{"formula": "TlSiP", "sg": "No. 160", "xc": "HSE06", "electron band mass [m_0]": 0.05}
{"formula": "CuHg2InSe4", "sg": "No. 121", "xc": "r2SCAN+rVV10", "G [GPa]": 17, "tensile modulus [GPa]": 46}
{"formula": "Ba3SnN", "sg": "No. 221", "xc": "r2SCAN+rVV10", "E_form [eV/atom]": -0.73}
{"formula": "AlSnO(BO3)", "sg": "No. 62", "case": "at 600 K", "xc": "r2SCAN", "κL,a [W/m-K]": 3.2, "LTC along the b-axis [W/m-K]": 5.0, "lattice part of the thermal conductivity along c [W/m-K]": 3.2}
{"formula": "PuSeF", "sg": "No. 11", "xc": "HSE06", "calculated band-gap energy [eV]": 1.86}
{"formula": "MgPdAg", "sg": "No. 194", "xc": "r2SCAN", "Pd 4d PDOS at EF (states/eV/Pd atom)": 0.15, "Ag 4d PDOS at EF (states/eV/Ag atom)": 0.044}
{"formula": "CdHgSeTe", "sg": "No. 160", "xc": "Stillinger-Weber (force field)", "remark": "without LO-TO splitting", "highest phonon wavenumber at q = 0 (without LO–TO splitting) [cm⁻¹]": 223}
{"formula": "Ba3Au2Zn2", "sg": "Immm", "xc": "r2SCAN", "CIE L*": 83, "CIELAB a*": 1, "CIE 1976 b* coordinate": 4, "metric chroma C*ab": 4}
{"formula": "LaPtZn", "sg": "P-62m", "xc": "r2SCAN", "bare intraband plasma frequency ħω_p [eV]": 3.70, "unscreened plasma energy (minimum over polarisation directions) [eV]": 3.24, "lowest plasmon frequency [eV]": 12.00, "localized surface plasmon resonance quality factor −ε1/ε2 at 633 nm": 0.25, "solar absorptance at zero transmittance [%]": 40, "daylight transmittance of a 10 nm film [%]": 30}
{"formula": "Ga2UBr6", "sg": "No. 14", "xc": "r2SCAN+U", "4p orbital population per Br atom (occupied states)": 5.2, "mean energy of the filled bromine 4p states measured from the valence band edge [eV]": -2.04}
{"formula": "Ca2InBi2", "sg": "No. 194", "xc": "r2SCAN+rVV10", "density of states at the Fermi level with spin-orbit coupling [per eV per atom]": 0.46}
{"formula": "VPd6Al", "sg": "No. 123", "xc": "r2SCAN", "elastic constant C11 [GPa]": 238, "elastic constant C12 [GPa]": 161, "elastic constant C13 [GPa]": 160, "elastic constant C33 [GPa]": 231, "elastic constant C44 [GPa]": 104, "elastic constant C66 [GPa]": 105}
{"formula": "Zr3As2", "sg": "No. 62", "xc": "r2SCAN", "incompressibility [GPa]": 133}
{"formula": "Si5C2Sn3", "sg": "No. 8", "xc": "r2SCAN", "a-axis lattice constant [Å]": 13.68, "lattice parameter b [Å]": 3.313, "c [Å]": 10.02, "calculated density [g/cm^3]": 4.600, "average distance from each atom to its closest neighbor [Å]": 2.151, "∠(a, c) of the conventional cell [°]": 124.1}
{"formula": "Li3MnPtO6", "sg": "No. 5", "xc": "r2SCAN", "avg. Bader charge (Li) [e]": 0.91, "avg. Bader charge (Mn) [e]": 1.96, "avg. Bader charge (Pt) [e]": 1.73, "avg. Bader charge (O) [e]": -1.07}
{"formula": "Y4Te5Se", "sg": "No. 12", "xc": "r2SCAN+rVV10", "intraband plasma frequency [eV]": 0.47, "Fermi velocity vF (rms) [×10⁵ m/s]": 2.21, "λ × ρ0 [×10⁻¹⁶ Ω m²]": 532, "minimum plasma frequency [eV]": 0.33, "maximum Drude plasma frequency [eV]": 0.53, "ρ0λ along the best axis [×10⁻¹⁶ Ω m²]": 427}
{"formula": "W2SiC", "sg": "No. 44", "xc": "r2SCAN", "calculated density [g/cm^3]": 13.25, "average distance from each atom to its closest neighbor [Å]": 2.275, "mean C–neighbor distance (6 nearest neighbors) [Å]": 2.341, "mean Si–neighbor distance (6 nearest neighbors) [Å]": 2.446}
{"formula": "RbPaNpO6", "sg": "No. 74", "xc": "r2SCAN", "EFG Vzz (Rb) [×10²¹ V/m²]": 0.36, "EFG asymmetry parameter η at the Rb site": 0.02, "modulus of the rubidium nuclear quadrupole coupling e²Qq/h [MHz]": 1.18, "highest nuclear quadrupole resonance frequency of rubidium [MHz]": 0.589}
{"formula": "Sr2ZnS3", "sg": "No. 62", "case": "holes", "xc": "HSE06 + spin-orbit coupling", "Seebeck coefficient at 300 K and a carrier concentration of 1e+18 cm⁻³ [μV K⁻¹]": 557, "Seebeck coefficient at 300 K and a carrier concentration of 1e+19 cm⁻³ [μV K⁻¹]": 362, "Seebeck coefficient at 300 K and a carrier concentration of 1e+20 cm⁻³ [μV K⁻¹]": 192}
{"formula": "Ir2Ag5", "sg": "No. 12", "xc": "r2SCAN+SOC", "near-Fermi-level density of states (DOS, window half-width ≈ 0.2 eV) [states/eV per atom]": 0.698}
{"formula": "LaRh2B2C", "sg": "No. 139", "xc": "r2SCAN", "calculated density [g/cm^3]": 8.05, "formation energy ΔEcp relative to the most competing phases [meV atom⁻¹]": -16, "D(EF) [per eV per atom]": 0.33}
{"formula": "CuCrZrS4", "sg": "No. 91", "xc": "r2SCAN", "calculated density [g/cm^3]": 4.23, "formation energy ΔEcp relative to the most competing phases [meV atom⁻¹]": -34, "atomization energy per atom [eV/atom]": 4.81}
{"formula": "HfNi2Ru4Zn", "sg": "Amm2", "xc": "WC", "near-Fermi-level density of states (DOS, window half-width ≈ 0.4 eV) [states/eV per atom]": 0.977}
{"formula": "LaCu4Au8", "sg": "No. 139", "xc": "r2SCAN", "product of resistivity and electron mean free path along the least favourable axis [×10⁻¹⁶ Ω m²]": 21.4}